| Formula | Space group | Theory | Total spin moment [μB/formula unit] |
|---|---|---|---|
| tetragonal Ni₂K₂O₃ | P4₃2₁2 | r²SCAN | 0.00 |